Calculated properties

M'-O4TaTm, at 600 K by DFT (r2SCAN) -> median free path (heat carriers) 8.3 nm, median speed (heat carriers) 2.7 km/s, median lifetime (heat carriers) 3.2 ps
HfO12Sr4Zr3 [P-1, #2], at 300 K by DFT (r2SCAN) -> median free path (heat carriers) 30 nm, median speed (heat carriers) 3.1 km/s, median lifetime (heat carriers) 8.5 ps